Computed values

With r2SCAN meta-GGA, we obtain for ScPt2B (P6222) a unit cell volume of 180.7 Å³, a number of atoms in the cell of 12 and a volume per atom of 15.06 Å³. With r2SCAN meta-GGA, we obtain for MgFeBeH6 (I-4) a unit cell volume (Z = 2) of 115.4 Å³. Calculations on Bi4Sb2Se4Te5 (Cm) with HSE06+D3 yield a unit cell volume of 949.6 Å³ and a number of atoms in the cell of 30. With r2SCAN meta-GGA, we obtain for TaW2MoAs4 (No. 38) a unit cell volume (16 atoms) of 263.1 Å³. With PBE+U, we obtain for Ag4CrO4 (No. 63) a unit cell volume (Z = 4) of 538.2 Å³. With PBE+U, we obtain for Gd3Co6Al2 (Im-3m) a unit cell volume (Z = 4) of 716.8 Å³. Calculations on LaAu2SbAs (No. 129) with PET-OMat-S (machine-learned potential) yield a unit cell volume (10 atoms) of 240.4 Å³. With vdW-DF-C09, we obtain for Ni2CN (No. 123) a unit cell volume (4 atoms) of 33.15 Å³ and a volume per atom of 8.287 Å³. Calculations on BaU2O7 (barium diuranate) (No. 141) with r2SCAN+rVV10 yield a unit cell volume (40 atoms) of 602.0 Å³. Calculations on Y2Pt2GaSn2 (No. 1) with DFT (PBEsol) yield a unit cell volume of 144.7 Å³ and a number of atoms in the cell of 7. Calculations on TaFeSn (No. 216) with r2SCAN meta-GGA yield a unit cell volume of 216.8 Å³ and a number of atoms in the cell of 12. With PET-OMAD-S (machine-learned potential), we obtain for TaW3C4 (No. 221) a unit cell volume of 83.51 Å³ and a number of atoms in the cell of 8. With r2SCAN meta-GGA, we obtain for CaMnSe2O8 (C2/m) a unit cell volume (Z = 2) of 337.8 Å³. Calculations on Y2MoN3 (No. 12) with r2SCAN meta-GGA yield a unit cell volume of 309.1 Å³, a number of formula units Z of 4 and a volume per atom of 12.88 Å³. With DFT (PBE), we obtain for Ba2RuH6 (No. 225) a unit cell volume of 523.1 Å³ and a number of atoms in the cell of 36. Calculations on La3NpO8 (No. 15) with r2SCAN meta-GGA yield a unit cell volume of 712.8 Å³ and a number of atoms in the cell of 48. Calculations on TaNi3Al2 (No. 123) with MACE-MPA-0 (machine-learned potential) yield a unit cell volume (6 atoms) of 76.44 Å³. Calculations on Au4Zn4Ge (No. 139) with HSE12s yield a unit cell volume (Z = 2) of 297.2 Å³ and a volume per atom of 16.51 Å³. Calculations on MgGeAs2 (Pna21) with DFT (PBEsol) yield a unit cell volume of 394.7 Å³ and a number of formula units Z of 4. Calculations on WPtCu (No. 107) with r2SCAN+rVV10 yield a unit cell volume of 83.79 Å³, a number of formula units Z of 2 and a volume per atom of 13.96 Å³. Calculations on CsCd2ScTe4 (No. 156) with r2SCAN meta-GGA yield a unit cell volume (Z = 1) of 288.4 Å³. With r2SCAN+rVV10, we obtain for LiCuAs3P (No. 4) a unit cell volume (Z = 2) of 228.2 Å³. Calculations on InB2AsSb2 (No. 156) with r2SCAN+SOC yield a unit cell volume of 129.8 Å³ and a number of atoms in the cell of 6. With PBE+D3(BJ), we obtain for NbPt2Se6 (No. 12) a unit cell volume (18 atoms) of 382.2 Å³ and a volume per atom of 21.23 Å³.